DFT results

crystal & space group & system & method & remark & peak drift velocity vp of electrons [10⁷ cm/s] & applied field needed to bring electrons to 90% of their highest drift velocity [kV/cm] & field E_peak of maximum electron drift velocity [kV/cm] & average electron transit velocity for the first 50 nm traveled in a 100 kV/cm field [10⁷ cm/s] & Monte Carlo electron mobility along the field [cm2/V·s] \\
\hline
AgHgInS3 & C222_1, #20 & bands: hse06, direction: fastest, kelvin: 300, field: 100, length: 50, alpha: 1.27 & ensemble Monte Carlo (on r2SCAN's valleys corrected by HSE06, with an input set by hand) & with an input chosen by hand & 1.97 & 23 & 31 & 3.54 & 850 \\